DFT results

| crystal | space group | method | result |
|---|---|---|---|
| trigonal AlGaInP3 | #156 | PET-OMAD-S (machine-learned potential) | unit cell volume (Z = 2) 263.2 Å³ |
| trigonal Cd3SSe2 | #156 | PET-OMAD-S+D3(BJ) (machine-learned potential) | unit cell volume (Z = 2) 313.6 Å³; volume per atom 26.13 Å³ |
| tetragonal ErKTe4 | #125 | r²SCAN+rVV10 | unit cell volume (12 atoms) 396.4 Å³ |
| cubic PtTcSc2 | #225 | DFT (r2SCAN) | unit cell volume 270.7 Å³; number of atoms in the cell 16; volume per atom 16.92 Å³ |
| TaO2(NO3) | C2/c | r²SCAN+rVV10 | unit cell volume (Z = 4) 338.0 Å³; volume per atom 12.07 Å³ |
| monoclinic HfSi3O8 | #12 | DFT (PBEsol) | unit cell volume (24 atoms) 213.6 Å³ |
| monoclinic Cd2Zn2SeS2Te | #8 | hybrid DFT (HSE06) | unit cell volume 411.2 Å³; number of atoms in the cell 16 |
| tetragonal CrLaN2 | #129 | DFT (r2SCAN) | unit cell volume (8 atoms) 108.7 Å³ |
| Ti3Mo | Cmmm | r²SCAN+D3(BJ)-ATM | unit cell volume 260.1 Å³; number of formula units Z 4 |
| Ga2TeS | P4/mmm | AM05 | unit cell volume 86.50 Å³; number of formula units Z 1 |
| Ga3Sb2As | P3m1 | DFT (PBEsol) | unit cell volume 159.7 Å³; number of atoms in the cell 6; volume per atom 26.62 Å³ |
| CaBi2Te4 | R-3m | r²SCAN+rVV10 | unit cell volume (hexagonal axes) 732.1 Å³; number of atoms in the cell 21; volume per atom 34.86 Å³ |
| tetragonal Zn3LaCa2 | #123 | DFT (PBEsol) | unit cell volume (6 atoms) 144.7 Å³; volume per atom 24.12 Å³ |
| rhombohedral Ge2BiSbSe5 | #160 | optB88-vdW | unit cell volume (hexagonal axes) 748.5 Å³; number of atoms in the cell 27; volume per atom 27.72 Å³ |
| orthorhombic Al3Cd5 | #38 | DFT (PBEsol) | unit cell volume 319.3 Å³; number of formula units Z 2 |
| rhombohedral Pb4MgS5 | #160 | r²SCAN+rVV10 | unit cell volume (hexagonal axes) 929.2 Å³; number of atoms in the cell 30 |
| cubic Mg4TlLi3F12 | #204 | DFT (r2SCAN) | unit cell volume 433.6 Å³; number of atoms in the cell 40 |
| hexagonal MoTiN2 | #174 | r²SCAN+SOC | unit cell volume 125.2 Å³; number of formula units Z 3 |
| rock-salt YSb | Fm-3m | PET-MAD-S 1.6 (machine-learned potential) | unit cell volume 238.5 Å³; number of formula units Z 4 |
| monoclinic MgYLa3 | #12 | DFT (r2SCAN) | unit cell volume (20 atoms) 689.8 Å³ |
| cubic ZnNi6Fe | #225 | DFT (r2SCAN) | unit cell volume 348.5 Å³; number of formula units Z 4 |
| monoclinic Zn3BaO4 | #4 | DFT (r2SCAN) | unit cell volume 1124 Å³; number of formula units Z 10 |
| rhombohedral Sn7Si5C2 | #160 | HISS | unit cell volume (hexagonal axes) 960.0 Å³; number of formula units Z 3 |
| Ag2P2S7 | C2/m | DFT (r2SCAN) | unit cell volume 499.6 Å³; number of formula units Z 2 |
| trigonal Ir2ScBa3O9 | #164 | DFT (r2SCAN) | unit cell volume (Z = 1) 200.1 Å³; volume per atom 13.34 Å³ |
| tetragonal Sc2Sr3O6 | #139 | hybrid DFT (HSE06) | unit cell volume (Z = 2) 331.8 Å³ |
| orthorhombic ScPtPdFeO6 | #66 | r²SCAN+U | unit cell volume 449.2 Å³; number of atoms in the cell 40 |
| cubic Fe4Cu3TbO12 | #204 | r²SCAN+U | unit cell volume (Z = 2) 400.4 Å³ |
| TiMoN | I41md | PET-OMat-S (machine-learned potential) | unit cell volume (Z = 4) 148.5 Å³ |
| orthorhombic Mg3AsN | #63 | r²SCAN+rVV10 | unit cell volume (Z = 4) 308.4 Å³ |
| cubic AlIrHfSr | #216 | OFR2 | unit cell volume 301.3 Å³; number of atoms in the cell 16 |
| tetragonal SnOs2RuW3Ta2Ti | #129 | DFT (r2SCAN) | unit cell volume 318.6 Å³; number of atoms in the cell 20 |